Simulation summary

| Formula | Symmetry | Case | Functional | Remark | Result | measured |
|---|---|---|---|---|---|---|
| Ba₂MoO₅ | Pna2₁, No. 33 | - | r²SCAN | - | formation energy relative to the convex hull 0.0 meV per atom; cohesive energy (E_coh) 5.81 eV per atom; crystallographic density Dx 6.04 g/cm3 | - |
| zirconium oxide | P4₂/nmc, No. 137 | chlorine substituting for oxygen | r²SCAN with HSE06 band edges | further charges may be stable | full width at half maximum of the emission band at room temperature for hole capture at charge 0 0.64 eV | - |
| Rb₃Sc₂PuS₆ | C2/m, No. 12 | - | r²SCAN+rVV10 | - | effective density of states for holes at room temperature 1.1e+21 cm⁻³; splitting between the top valence band and the next same-spin band 0.00 eV; energy spacing ΔE between the α- and β-spin valence-band tops 1.38 eV | - |
| MgCdTe₂ | P4̄m2, No. 115 | - | r²SCAN+rVV10 | - | bulk elastic modulus 40 GPa | - |
| TiCu6Be6 | Immm | - | r²SCAN | - | principal component of the electric field gradient at the titanium site -1.70 ×10²¹ V/m²; Ti-site field-gradient asymmetry parameter 0.03; magnitude of CQ(Ti) 10.2 MHz; Ti NQR frequency ν_NQR (highest line) 2.18 MHz | - |
| ZrRhAs | Pnma, No. 62 | - | r²SCAN | - | spectral reflectance R(λ) at 450 nm 50 %; spectral reflectance R(λ) at 550 nm 50 %; spectral reflectance R(λ) at 633 nm 54 %; spectral reflectance R(λ) at 650 nm 54 % | - |
| Ge₂IF₃ | C222₁, No. 20 | - | r²SCAN+rVV10 | - | formation energy relative to the convex hull 46 meV per atom; cohesive energy (E_coh) 3.74 eV per atom; crystallographic density Dx 4.51 g/cm3; formation energy with SOC -1.692 eV per atom | - |
| FeH10C8O12 | P-1 | - | r²SCAN+U+rVV10 | - | Weiss constant θ -0.60 K | - |
| SrPr₂Si₂S₈ | Cc, No. 9 | - | HSE06 | 4f levels left out | calculated bandgap 3.72 eV | - |
| SrIrAl₉ | P6₃/mmc, No. 194 | - | r²SCAN | - | principal component of the electric field gradient at the strontium site -2.00 ×10²¹ V/m²; Sr-site field-gradient asymmetry parameter 0.00; magnitude of CQ(Sr) 14.7 MHz; Sr NQR frequency ν_NQR (highest line) 2.45 MHz | - |
| Sr₂YAg₅S₆ | C2/m, No. 12 | silver antisite on the strontium site, in the growth limit that most favours this defect | r²SCAN with HSE06 band edges | further charges may be stable | defect formation energy E^f for a mid-gap Fermi level 0.33 eV | - |
| Li₃AlGeO₅ | Pna2₁, No. 33 | - | r²SCAN | - | calculated nonpolar reference bandgap 4.47 eV | - |
| ZnSnSb₂ (100) [I4̄2d]/CaO₂ (001) [I4/mmm] heterojunction | - | - | r²SCAN+rVV10 with HSE06 band edges | - | valence band offset (film relative to the substrate) 0.99 eV; conduction band offset (film relative to the substrate) -3.76 eV | - |
| GdTa₃O₆ | P6₃22, No. 182 | - | r²SCAN | the magnetic order is undecided | max. atomic moment 6.85 μB; μ0M 0.63 T; magnetic energy difference ΔE = E_other − EFM (lowest-energy other order) 0.0 meV per magnetic atom | - |
| monoclinic Mo₉O₂₆ | P2/c, No. 13 | - | r²SCAN+U | - | formation energy relative to the convex hull 0.0 meV per atom; crystallographic density Dx 4.24 g/cm3 | - |
| NiGaCr₄Se₈ | F4̄3m, No. 216 | - | r²SCAN | - | formation energy relative to the convex hull 1 meV per atom; cohesive energy (E_coh) 3.74 eV per atom; crystallographic density Dx 5.63 g/cm3 | - |
| CoScO₃ perovskite | - | - | r²SCAN+U | - | Co 3d electron count per atom (filled states) 7.2; mean energy of the filled cobalt 3d states measured from the valence band edge -2.31 eV; Sc 3d electron count per atom (filled states) 1.2; mean energy of the filled scandium 3d states measured from the valence band edge -3.24 eV; O 2p electron count per atom (filled states) 5.0; mean energy of the filled oxygen 2p states measured from the valence band edge -3.05 eV | - |
| FrAtBr₂ | R3̄m, No. 166 | - | r²SCAN+rVV10 | - | principal component of the electric field gradient at the francium site 8.50 ×10²¹ V/m²; Fr-site field-gradient asymmetry parameter 0.00; principal component of the electric field gradient at the astatine site 368 ×10²¹ V/m²; At-site field-gradient asymmetry parameter 0.00; principal component of the electric field gradient at the bromine site 43.6 ×10²¹ V/m²; Br-site field-gradient asymmetry parameter 0.00 | - |
| Ag₂GaAlS₄ | I4̄, No. 82 | gallium antisite on the aluminum site, in the growth limit that most favours this defect | r²SCAN with HSE06 band edges | - | formation energy E_f of the defect with charge 0 for a Fermi level at the top of the valence band 0.01 eV | - |
| La₃Y₅S₈ | R3̄m, No. 166 | - | HSE06 | - | near-Fermi-level density of states (DOS, window half-width ≈ 0.4 eV) 0.408 states/eV per atom | - |
| Hf4InGaC2 | P-6m2 | - | HSE06 | - | near-Fermi-level density of states (DOS, window half-width ≈ 0.2 eV) 0.215 states/eV per atom | - |
| cubic Laves phase ScFe₂ | - | (111) slab, outermost layer half a plane of Fe, subsurface Sc | r²SCAN | - | sphere-integrated magnetic moment of the topmost iron atoms 2.81 μB; sphere-integrated magnetic moment of the topmost scandium atoms 0.59 μB | - |
| LuSeI | Pmmn | - | HSE06 | - | calculated bandgap 2.97 eV | - |
| ScSnS₂Br | Pnma, No. 62 | - | r²SCAN+rVV10 | - | formation enthalpy -1.49 eV per atom | - |
| Tb₃Si₂S₈I | C2/c, No. 15 | - | r²SCAN | - | high-frequency dielectric constant 6.09; lattice contribution to the permittivity ε_latt 9.02; optical refractive index 2.47; refractive index anisotropy (Δn) 0.034; optical reflectivity at photon energies below Eg 0.179; electronic polarisability 47.6 Å³ per formula unit | - |
| Ni₂CuAl | P4/mmm, No. 123 | - | r²SCAN | - | temperature coefficient of resistivity at room temperature 0.37 % per K; volume resistivity at 77 K 1.2 μΩ cm; 8 nm wire resistivity at room temperature along the best of three axes 21 μΩ cm; current-weighted electron mean free path at room temperature 22 nm; Drude relaxation time at room temperature 34 fs; electronic thermal conductivity LσT at room temperature (Wiedemann–Franz) 84 W m-1 K-1 | - |
| stannite-type CZGS | - | +3% [001]/[100] shear strain | HSE06 | - | calculated bandgap 1.67 eV | unstrained Cu2ZnGeS4 (stannite, I-42m): band gap 2.25 eV (300 K, direct) |
| Cs₂KAcBr₆ | P2₁/c, No. 14 | - | r²SCAN+rVV10 | - | mean Cs Bader volume 40.8 Å^3; mean K Bader volume 21.2 Å^3; mean Ac Bader volume 25.2 Å^3; mean Br Bader volume 46.6 Å^3 | - |
| Zr₂NiIr₃Si₄ | P4̄m2, No. 115 | - | r²SCAN | - | 400–700 nm absorption cross section per volume of a sphere in water in the small-particle limit 15 μm²/μm³; 700–1350 nm absorption cross section per volume of a sphere in water in the small-particle limit 5.5 μm²/μm³ | - |
| Ga0.933As0.067P | F-43m | random alloy | r²SCAN | - | formation enthalpy -0.43 eV per atom | - |
| Cd₄SeS₃ | R3m, No. 160 | - | GW (G0W0@r²SCAN) | - | calculated minimum direct band gap 1.98 eV; Z_VBM 0.77; quasiparticle renormalization factor Z at the CBM 0.81; calculated Eg (with SOC) 1.88 eV; calculated min. direct gap (incl. SOC) 1.88 eV | - |
| La₈Co₂Ir | C2/m, No. 12 | - | r²SCAN | - | La 5d electron count per atom (filled states) 2.2; EF-referenced center of mass of the occupied La 5d partial DOS -1.46 eV; La 4f electron count per atom (filled states) 0.2; EF-referenced center of mass of the occupied La 4f partial DOS -1.43 eV; Co 3d electron count per atom (filled states) 7.9; EF-referenced center of mass of the occupied Co 3d partial DOS -1.50 eV | - |